First-principles data

Calculations on CoRhAsO6 (P-31c) with r²SCAN+U yield a plasma energy of 0.33 eV, a v_F,rms of 1.22 ×10⁵ m/s, a ρ_0 × λ of 611 ×10⁻¹⁶ Ω m², an ω_p,min of 0.22 eV, a maximum plasma frequency of 0.37 eV and a ρ_0λ along the best axis of 508 ×10⁻¹⁶ Ω m². With r²SCAN, we obtain for RuSi3 (P-1) a volume of 15 Å³/atom. Calculations on the point defect Si_Ga in In3Ga2AlAs6 (Pmm2) (1 in 4) with r²SCAN yield a unit-cell parameter a of 4.194 angstrom, a b-axis lattice constant of 12.48 angstrom, a lattice parameter c of 5.874 angstrom, an average nearest-neighbor distance at the 4-coordinate dopant site of 2.421 angstrom and an atomic volume change ΔΩ/Ω_0 of 0.500 %. Calculations on MoFe5 (F-43m) with r²SCAN yield an unscreened intraband plasma energy of 3.30 eV, an energy of the lowest-lying plasmon of 9.76 eV, a plasmonic FOM (−Re ε/Im ε) at 633 nm of 0.05, a solar absorptance α_s (opaque) of 39 %, a T_vis of a 10 nm film of 17 % and a mean ε2 over 800–2500 nm (interband only, no Drude term) of 45.